Calculated properties

Q: What does r²SCAN give for orthorhombic Mg3TiO8B2 in Pmc2_1?
A: The electron DOS effective mass is 7.3 m0, the N_C (300 K) is 5e+20 per cm³, the splitting between the lowest and second-lowest conduction bands is 0.00 eV, the effective mass of a hole (m*_h) is 11 m0, the hole density-of-states effective mass is 12 m0 and the valence-band effective DOS at 300 K is 1e+21 per cm³.

Task: estimate the PET-MAD-S 1.6+D3(BJ) (machine-learned potential) result for triclinic C48H20Cl4 in P-1 (remark: without LO-TO splitting).
Answer: highest phonon wavenumber at q = 0 (without LO–TO splitting) 3234 cm^-1

Task: estimate the r²SCAN result for orthorhombic intermetallic PmMg2Ir in Cmcm.
Answer: mean atomic volume 22.2 Å3/atom

Task: estimate the r²SCAN result for tetragonal intermetallic Mg4CuAu5 in P4/mmm (remark: metallic, and in good metals electrons carry most of the heat).
Answer: B/G ratio 3.17, longitudinal sound velocity v_L 3.57 km/s, transverse wave speed c_T 1.68 km/s, average speed of sound 1.89 km/s, T_Debye 220 K and κ_min 0.59 W/(m K)

Task: estimate the r²SCAN result for monoclinic rubidium molybdenum oxide (Rb2Mo3O10) in C2/c.
Answer: high-frequency dielectric constant 3.05, ionic part of the relative permittivity 4.66, real part of the refractive index 1.75, double refraction 0.084, sub-bandgap reflectance 0.074 and electronic dipole polarizability 25.7 Å³ per formula unit

Q: What does r²SCAN give for a (100)-oriented tetragonal intermetallic YIrIn5 surface in P4/mmm (half a layer of In termination above YIrIn2)?
A: The surface relaxation Δz of the outer In atoms (relative to the slab center, outward positive) is 0.00 Å.

Task: estimate the r2SCAN+rVV10 result for monoclinic Cs5S2F in C2/c.
Answer: principal component of the electric field gradient at the sulfur site 1.18 ×10²¹ V/m², η_Q(S) 0.40, absolute value of the nuclear quadrupole coupling constant of sulfur 1.98 MHz, highest pure quadrupole resonance frequency of sulfur 1.02 MHz, principal component of the electric field gradient at the fluorine site 0.63 ×10²¹ V/m² and η_Q(F) 0.46

Q: What does r2SCAN with HSE06 band edges give for a C(N) center in orthorhombic Hf3O3N2 in Cmcm?
A: The trap level E_t − E_v (0/-1) is 1.41 eV and the trap depth E_c − E_t (0/-1) is 3.17 eV.

Q: What does r2SCAN+D3(BJ)-ATM give for tetragonal lithium scandium gallium selenide (Li2ScGaSe4) in I-4?
A: The mean atomic volume is 24.5 Å3/atom.

Q: What does HISS give for cubic intermetallic LaScAl2 in Fm-3m (in the LaScZn2 lattice)?
A: The computed energy gap is 0.00 eV.

Task: estimate the r²SCAN result for monoclinic intermetallic LaY2Co2 in C2/c.
Answer: N(E_F) 0.91 per eV per atom

Task: estimate the r²SCAN result for tetragonal Rh2LaB2N in I4/mmm.
Answer: lowest ω_opt(Γ) (< 0 if imaginary) 113.5 cm^-1